Simulation summary

crystal, symmetry, method, result
NbMnPt2, "P4/mmm, tetragonal", r2SCAN meta-GGA, Js 0.37 T; spin polarization P at the Fermi energy -71 %
Ag3Zn2F8, "C2/m, monoclinic", r2SCAN meta-GGA, Js 0.062 T
EuBi3O4Cl4, Pmm2, r²SCAN+rVV10, Js 0.32 T
BaSr3Ni, "Pmn21, orthorhombic", r²SCAN+rVV10, Js 0.018 T; spin polarization P at the Fermi energy -1 %
Pd4Pt7In, "P-1, triclinic", r2SCAN meta-GGA, Js 0.17 T; spin polarization P at the Fermi energy -21 %
Ni2NbAl, P63/mmc, r2SCAN meta-GGA, Js 0.032 T; spin polarization P at the Fermi energy 45 %
NaPb2PuBr8, P-1, r²SCAN+rVV10, Js 0.14 T
K3ThU2O9, "P3m1, trigonal", r²SCAN+U, Js 0.047 T
CaY2Al2, "P4/mbm, tetragonal", r2SCAN meta-GGA, Js 0.098 T; spin polarization P at the Fermi energy -14 %
ScZrFeCo, "P4mm, tetragonal", r2SCAN meta-GGA, Js 0.008 T; spin polarization P at the Fermi energy -39 %
EuGd2Te4, "P2/m, monoclinic", r²SCAN+rVV10, Js 0.98 T; spin polarization P at the Fermi energy 100 %
K2Eu(CO3)2, "R-3m, rhombohedral", r2SCAN meta-GGA, Js 0.50 T
Fe3Co4, I4/mmm, r2SCAN meta-GGA, Js 2.35 T; spin polarization P at the Fermi energy -26 %
Ba8PtP2, "C2/m, monoclinic", r2SCAN meta-GGA, Js 0.044 T; spin polarization P at the Fermi energy 47 %
LaCdTl, P63/mmc, r2SCAN meta-GGA, Js 0.041 T; spin polarization P at the Fermi energy -22 %
ScFe4Sn, "F-43m, cubic", r2SCAN meta-GGA, Js 1.30 T; spin polarization P at the Fermi energy -38 %
CaAg2PbCl8, "P2/m, monoclinic", r²SCAN+rVV10, Js 0.019 T; spin polarization P at the Fermi energy -32 %
Hf6Co5Pt, "Cmmm, orthorhombic", r2SCAN meta-GGA, Js 0.37 T; spin polarization P at the Fermi energy 43 %
TiVFe4, "F-43m, cubic", r2SCAN meta-GGA, Js 0.84 T; spin polarization P at the Fermi energy -38 %
Y2HfGe2, "P4/mbm, tetragonal", r2SCAN meta-GGA, Js 0.025 T; spin polarization P at the Fermi energy 16 %
ScTaGe, "P4/nmm, tetragonal", r2SCAN meta-GGA, Js 0.12 T; spin polarization P at the Fermi energy 24 %
TiOF, "P41212, tetragonal", r²SCAN+U, Js 0.33 T
C32H28Cl2CuN4O2, "P-1, triclinic", r²SCAN+rVV10, Js 0.017 T
Ca6Sn2P, "P-62m, hexagonal", r2SCAN meta-GGA, Js 0.047 T; spin polarization P at the Fermi energy 88 %
Sc5Ga2Te2, "Cmce, orthorhombic", r2SCAN meta-GGA, Js 0.17 T; spin polarization P at the Fermi energy 83 %
CoPd4Pt5, "P4/mmm, tetragonal", r2SCAN meta-GGA, Js 0.39 T; spin polarization P at the Fermi energy -33 %
RbKCrO3, P-1, r²SCAN+U, Js 0.24 T
NaV4O8, "Cm, monoclinic", r²SCAN+U, Js 0.40 T
Mo5NiIr4, "P4/mmm, tetragonal", r2SCAN meta-GGA, Js 0.048 T; spin polarization P at the Fermi energy 13 %
CaPu(BO3)2, "R-3, rhombohedral", r2SCAN meta-GGA, Js 0.38 T
cubic SrVO3, -, r²SCAN+U, Js 0.21 T; spin polarization P at the Fermi energy 100 %
Na2Pb3PaSe6, "C2/m, monoclinic", r²SCAN+rVV10, Js 0.035 T